DFT results

Formula & Symmetry & Functional & Result \\
\hline
GaAl2PAs2 & Imm2 & GFN1-xTB (tight binding) & cell volume 264.8 Å³; number of atoms in the cell 12; volume per atom 22.06 Å³ \\
SnSb₄Se₄ & P3̄m1, #164 & optB88-vdW & cell volume (9 atoms) 260.4 Å³; volume per atom 28.93 Å³ \\
silver indium molybdate & C2, #5 & HSE & cell volume 973.4 Å³; number of atoms in the cell 72 \\
SrCaHf₂O₆ & I4̄2m, #121 & GGA-PBE & cell volume 270.1 Å³; number of atoms in the cell 20; volume per atom 13.50 Å³ \\
TiCrPt₄ & P6₃/mmc, #194 & GGA-PBE & cell volume (24 atoms) 400.6 Å³; volume per atom 16.69 Å³ \\
W3Ti2 & I4/mmm & EAM (force field) & cell volume (Z = 2) 164.9 Å³; volume per atom 16.49 Å³ \\
Ni₂CuSn & Fm3̄m, #225 & r2SCAN+rVV10 & cell volume 204.7 Å³; number of atoms in the cell 16 \\
Li₂TaNbO₆ & R3̄, #148 & PET-OMAD-S (machine-learned potential) & cell volume (hexagonal axes) 317.0 Å³; number of atoms in the cell 30 \\
Cs₃CuPdS₄ & Cmc2₁, #36 & r²SCAN & cell volume (Z = 4) 1122 Å³; volume per atom 31.17 Å³ \\
NdAuAs₂ & Pnma, #62 & r2SCAN+rVV10 & cell volume (16 atoms) 344.2 Å³; volume per atom 21.51 Å³ \\
Ti₁₅Mn₈Co₈Ga & R3m, #160 & r²SCAN & cell volume (hexagonal axes) 1255 Å³; number of atoms in the cell 96 \\
C-type scandium oxide & - & GGA-PBE & cell volume 968.5 Å³; number of formula units Z 16 \\
CuGePSe & R3m, #160 & HSEsol & cell volume (hexagonal axes) 238.1 Å³; number of formula units Z 3; volume per atom 19.84 Å³ \\
CSi₃O₈ & P3m1, #156 & MACE-MPA-0+D3(BJ) (machine-learned potential) & cell volume 182.7 Å³; number of formula units Z 1; volume per atom 15.22 Å³ \\
RbK4CuO2S & P4/mmm & r²SCAN & cell volume 244.0 Å³; number of formula units Z 1 \\
ScSnSe₂I & I4̄m2, #119 & MACE-MPA-0 (machine-learned potential) & cell volume 345.8 Å³; number of atoms in the cell 10 \\